Calculated properties

[r²SCAN+D4] rock-salt RbCl: unit cell volume (Z = 4) = 286.2 Å³, volume per atom = 35.77 Å³
[SevenNet-0+D3(BJ) (machine-learned potential)] paraelectric LiTaO3: unit cell volume (hexagonal axes) = 321.3 Å³, number of atoms in the cell = 30
[DFT (r2SCAN)] TiTa2N2 [R-3m, no. 166]: unit-cell volume (hexagonal axes, Z = 3) = 177.0 Å³, volume per atom = 11.80 Å³
[PET-MAD-S 1.6 (machine-learned potential)] Sc4GaN5 [C2/m, no. 12]: cell volume (20 atoms) = 219.0 Å³, volume per atom = 10.95 Å³
[DFT (r2SCAN)] KZr30Ge6Si2N10Te4 [P2/m, no. 10]: conventional cell volume = 1014 Å³, number of atoms in the cell = 53
[DFT (r2SCAN)] BaAl2TeI6 [P1]: cell volume V (Z = 1) = 442.2 Å³
[vdW-DF3-opt1] Zr4VGe3 [I4/mcm, no. 140]: cell volume (Z = 4) = 569.9 Å³
[rev-vdW-DF2] MnPS3 [C2/m, no. 12]: cell volume V (Z = 4) = 398.8 Å³, volume per atom = 19.94 Å³
[DFT (r2SCAN)] Hf2PtAu6 [C2/m, no. 12]: unit cell volume = 321.5 Å³, number of atoms in the cell = 18
[DFT (r2SCAN)] La3Au3Bi4 [I-43d, no. 220]: unit cell volume = 1124 Å³, number of atoms in the cell = 40
[DFT (r2SCAN)] half-Heusler ZrRhSb: unit cell volume (12 atoms) = 249.6 Å³
[DFT-PBEsol] AuAl6Si2 [P-62m, no. 189]: unit cell volume (Z = 1) = 149.0 Å³, volume per atom = 16.56 Å³
[PET-OMAD-S (machine-learned potential)] MgZnW2O8 [P2, no. 3]: conventional cell volume = 131.5 Å³, number of atoms in the cell = 12
[MACE-MPA-0 (machine-learned potential)] Li6O2ClBr [P4/mmm, no. 123]: volume of the unit cell = 124.1 Å³, number of formula units Z = 1, volume per atom = 12.41 Å³
[DFT (r2SCAN)] SrPt2In [R-3m]: unit cell volume (hexagonal axes, 12 atoms) = 288.7 Å³, volume per atom = 24.06 Å³
[DFT (r2SCAN)] Ca4PdO6 [R-3c, no. 167]: volume of the conventional unit cell (hexagonal axes) = 834.2 Å³, number of formula units Z = 6
[PET-OMat-S+D3(BJ) (machine-learned potential)] Sb6S3Se2Te4 [Cm, no. 8]: unit cell volume (30 atoms) = 844.1 Å³
[DFT-PBEsol] Cs2PtI2Br2 [Pmm2, no. 25]: cell volume (Z = 1) = 310.8 Å³
[DFT-PBE] PbTaSbO6 [F-43m]: unit cell volume (Z = 4) = 503.5 Å³
[DFT-PBEsol] InPbI3 [Cmcm, no. 63]: unit-cell volume = 782.6 Å³, number of atoms in the cell = 20
[PET-OMat-S+D3(BJ) (machine-learned potential)] Zn5S2SeTe2 [Imm2, no. 44]: volume of the unit cell = 467.8 Å³, number of formula units Z = 2
[DFT (r2SCAN)] CaHf2S4 [P2/m, no. 10]: cell volume (Z = 1) = 150.2 Å³
[r²SCAN+SOC] NaHgI3 [C2/m, no. 12]: volume of the conventional unit cell (Z = 4) = 810.1 Å³, volume per atom = 40.50 Å³
[PET-OMat-S (machine-learned potential)] Zr2RuN3 [P-3m1, no. 164]: unit cell volume = 67.15 Å³, number of formula units Z = 1, volume per atom = 11.19 Å³